Q: What does diffusion Monte Carlo on cohesion (with LDA's fixed nodes) give for palmierite-type Ba3Nb2O8 (R-3m, no. 166)?
A: The cohesive energy by diffusion Monte Carlo is 6.29 eV per atom.

Q: What does vdW-DF-C09 give for a neutral cobalt monovacancy in TiCoAl (I4mm, no. 107) (27-atom cell, from the pure elements) (remark: doubtful: it includes the strain energy of another functional's geometry)?
A: The formation energy is 1.58 eV.

Q: What does r2SCAN give for alpha-AgF2?
A: The bulk over shear modulus is 2.76, the longitudinal sound speed is 3.81 km/s, the transverse sound speed is 1.89 km/s, the mean sound speed is 2.12 km/s, the Debye temperature is 262 K and the minimum lattice thermal conductivity is 0.73 W/(m K).

Task: estimate the r2SCAN result for Ti4Ir7Sn6 (Im-3m, no. 229).
Answer: electrons per atom (filled shells, Ti 3d) 2.8, band centre from the Fermi level (filled shells, Ti 3d) -2.07 eV, electrons per atom (filled shells, Ir 5d) 8.1, band centre from the Fermi level (filled shells, Ir 5d) -3.04 eV, electrons per atom (filled shells, Sn 5s) 1.3 and band centre from the Fermi level (filled shells, Sn 5s) -8.66 eV

Task: estimate the r2SCAN result for Na14LiBa14N6 (Fm-3m).
Answer: elastic constant (C11) 11.5 GPa, elastic constant (C12) 5.3 GPa and elastic constant (C44) 4.9 GPa

Q: What does r²SCAN+rVV10 give for Nb3SBr7 (P3m1, no. 156) (at 300 K)?
A: The median speed (heat carriers along the best direction) is 1.9 km/s and the median lifetime (heat carriers along the best direction) is 19 ps.

Q: What does r2SCAN give for Sr4CdTl3 (I4/mmm)?
A: The unscreened plasma energy of free electrons is 4.37 eV, the least unscreened plasma energy over polarisations is 4.21 eV, the lowest plasmon is 7.14 eV, the plasmonic quality −ε1/ε2 at 633 nm is 1.2, the sunlight absorbed by an opaque piece is 31 % and the daylight through a 10 nm film is 42 %.

Q: What does SevenNet-0 (machine-learned potential) give for BaRh3Sn2 (P6/mmm, no. 191) (-1% biaxial strain in the (11-20) plane)?
A: The volume is 21.3 Å³/atom.

Task: estimate the r²SCAN+rVV10 result for the cadmium sulfide (110) [F-43m]/zirconium oxysulfide (110) [P2_13] interface.
Answer: work of separation 1.26 J/m², shortest distance across 2.40 Å and interface dipole 0.159 eV

Q: What does PBEsol give for Sr2PtAs2 (C2/m, no. 12)?
A: The phonon-limited resistivity at 300 K along the best direction is 37.91 μΩ cm, the ratio of the highest to the lowest resistivity by direction is 19.15, the phonon-limited resistivity at 77 K by Ziman's formula is 19.56 μΩ cm, the rise of the phonon-limited resistivity with temperature at 300 K is 0.343 % per K, the Drude lifetime of the electrons at 300 K is 8.1 fs and the plasma energy in PBEsol is 2.58 eV.

Q: What does r2SCAN give for Mg2Zr5O12 (P-1, no. 2)?
A: The elastic constant (C44) is 90.5 GPa, the elastic constant (C55) is 86.2 GPa, the elastic constant (C66) is 96.6 GPa, the elastic constant (C14) is -18.1 GPa, the elastic constant (C15) is -8.6 GPa and the elastic constant (C16) is 6.7 GPa.

Q: What does r2SCAN give for Cr4GaSnN2 (P-6m2, no. 187)?
A: The states at Fermi level with spin-orbit coupling is 0.23 per eV per atom.